Calculated properties

Formula & Symmetry & Theory & Remark & Result \\
\hline
GaCrWO6 & P321 & r2SCAN+U & - & unit cell volume (27 atoms) 278.1 Å³; volume per atom 10.30 Å³ \\
Mg4SeSTe2 & Ama2 & PBEsol & - & unit cell volume 912.5 Å³; number of formula units Z 4 \\
Ti2NbGeC2 & P63/mmc & r²SCAN & - & unit cell volume (12 atoms) 151.8 Å³ \\
ZrMoWTiO8 & Pm & AM05 & - & unit cell volume 137.4 Å³; number of formula units Z 1 \\
HfZr2SnO8 & I-4 & PBEsol & - & unit cell volume (Z = 2) 267.5 Å³ \\
Rb2Mg17Te18 & Cmm2 & r2SCAN+rVV10 & - & unit cell volume (Z = 2) 2526 Å³; volume per atom 34.13 Å³ \\
Li4PbSiP4 & Amm2 & SevenNet-l3i5 (machine-learned potential) & doubtful: it relaxed to a cell whose proportions differ from the given one's by over 8% & unit cell volume 394.7 Å³; number of formula units Z 2 \\
V5Cu & Cmmm & PBEsol & - & unit cell volume (Z = 2) 152.1 Å³ \\